With r2SCAN+D3(BJ)-ATM, we obtain for SnAg3KSe4 (space group P-43m) (remark: without LO-TO splitting) a highest-frequency Γ mode without LO–TO splitting of 245 cm-1.